Ba2Se3Te3Zr2 (#38) by PBE -> unit cell volume 654.1 Å³, number of formula units Z 2